MgCo2Al (P4/mmm) / r2SCAN + spin-orbit coupling / local orbital moment on Co for spin quantisation along the c axis 0.076 μB / local orbital moment on Co for spin quantisation along the a axis 0.049 μB
NbV2Ga4 (#139) / r2SCAN + spin-orbit coupling / local orbital moment on V for spin quantisation along the c axis -0.014 μB / local orbital moment on V for spin quantisation along the a axis -0.018 μB
Co3Ni2 (#166) / r2SCAN + spin-orbit coupling / local orbital moment on Ni for spin quantisation along the c axis 0.048 μB / local orbital moment on Ni for spin quantisation along the a axis 0.045 μB
Ag5Mn2F12 (#12) / r2SCAN + spin-orbit coupling / orbital magnetic moment of manganese with spins along the b axis -0.018 μB / orbital contribution to the Mn magnetic moment with spins oriented along [0.01 0 1] -0.023 μB
Zr3FeAl3Sn2 (#189) / r2SCAN + spin-orbit coupling / local orbital moment on Zr for spin quantisation along the c axis -0.003 μB / local orbital moment on Zr for spin quantisation along the a axis 0.000 μB
Zr5Fe4Co (#123) / r2SCAN + spin-orbit coupling / orbital magnetic moment of cobalt with spins along the b axis 0.050 μB / local orbital moment on Co for spin quantisation along the c axis 0.048 μB
WCrNiIr (#47) / r2SCAN + spin-orbit coupling / local orbital moment on Ni for spin quantisation along the a axis 0.024 μB
Sc2MoCr (#99) / r2SCAN + spin-orbit coupling / local orbital moment on Cr for spin quantisation along the c axis -0.010 μB / local orbital moment on Cr for spin quantisation along the a axis -0.015 μB